Within r2SCAN+rVV10, Eu-151 Mossbauer data on Eu4Sb2O (I4/mmm) is found to have a mean isomer shift against EuF3 of -9.7 mm/s.